Calculated properties

- tetragonal BeOsGe (No. 129): r2SCAN unit cell volume 76.20 Å³, number of atoms in the cell 6